First-principles data

crystal & space group & method & θCW [K] \\
\hline
AgFe4Hf5 & No. 123 & DFT (r2SCAN) & 437 \\
Co6Nb5Ta2 & No. 166 & DFT (r2SCAN) & -121 \\
CuP3O9 & No. 9 & DFT (r2SCAN) & 26 \\
silver hexachlororhenate & No. 148 & r²SCAN+rVV10 & -123 \\